Simulation summary

With HSE06, we obtain for C on Si's site in amorphous SiO2 (mean over sites) (remark: this method failed its lab check; a learned potential made the glass; HSE06 spreads holes too much in silica; often metastable) an ε(1-/0) − E$_{v}$ of 7.24 eV and an E$_{c}$ − ε(1-/0) of 0.25 eV.

With PBE0, we obtain for substitutional fluorine on the oxygen site paired with substitutional lanthanum on the hafnium site in monoclinic hafnium oxide (space group P2$_{1}$/c) (remark: the host may rearrange around F_O–La_Hf(+2)) an ε(1+/2+) − E$_{v}$ of 0.61 eV.

Calculations on substitutional magnesium on the lithium site in LiCaYBr$_{6}$ (space group P-31c) with r2SCAN+rVV10 with HSE06 band edges (remark: further charges may be stable) yield an ε(0/1+) − E$_{v}$ of 4.31 eV and an E$_{c}$ − ε(0/1+) of 0.91 eV.

Calculations on interstitial antimony in Na$_{2}$AuSb (space group Cmcm) with r2SCAN+rVV10 with HSE06 band edges yield an ε(0/1+) − E$_{v}$ of 0.61 eV and an E$_{c}$ − ε(0/1+) of 0.06 eV.

With HSE06, we obtain for substitutional sulfur on the oxygen site in B-type scandium oxide (position 2a, x/a = 0, y/b = 0, z/c = 0) (remark: further charges may be stable) an ε(2+/4+) − E$_{v}$ of 0.79 eV, an E$_{c}$ − ε(2+/4+) of 4.43 eV, an ε(0/2+) − E$_{v}$ of 1.36 eV and an E$_{c}$ − ε(0/2+) of 3.87 eV.

Calculations on substitutional chlorine on the oxygen site in γ-bismuth triborate (on the 4e position, fractional coordinates 0.23, 0.58, 0.94) with r2SCAN with HSE06 band edges (remark: further charges may be stable) yield an ε(0/1+) − E$_{v}$ of 3.88 eV and an E$_{c}$ − ε(0/1+) of 1.06 eV.

Calculations on substitutional potassium on the barium site in rock-salt barium oxide with DD-RSH-CAM (remark: further charges may be stable) yield an ε(1-/0) − E$_{v}$ of 1.26 eV and an E$_{c}$ − ε(1-/0) of 3.32 eV.

Calculations on interstitial hydrogen in barium zirconate (space group I4/mcm) with DD-RSH-CAM yield an ε(1-/1+) − E$_{v}$ of 4.83 eV and an E$_{c}$ − ε(1-/1+) of 0.99 eV.

With r2SCAN+rVV10 with HSE06 band edges, we obtain for Bi vacancy in tetragonal BiOCl (space group P4/nmm) (remark: further charges may be stable) an ε(3-/1+) − E$_{v}$ of 1.09 eV and an E$_{c}$ − ε(3-/1+) of 2.49 eV.

With DD-RSH-CAM, we obtain for the phosphorus vacancy in LaSiP$_{3}$ (space group P2$_{1}$/c) (on the 4e position, fractional coordinates 0.32, 0.71, 0.74) (remark: further charges may be stable) an ε(0/1+) − E$_{v}$ of 1.19 eV and an E$_{c}$ − ε(0/1+) of 0.02 eV.

Calculations on substitutional arsenic on the germanium site in inverse perovskite Sr$_{3}$GeO (space group Pnma) with HSE06 yield an ε(0/1+) − E$_{v}$ of 0.73 eV and an E$_{c}$ − ε(0/1+) of 0.00 eV.

With r2SCAN+rVV10 with HSE06 band edges, we obtain for Au vacancy in YAuS2 (space group R-3m) an ε(1-/0) − E$_{v}$ of 0.08 eV and an E$_{c}$ − ε(1-/0) of 2.67 eV.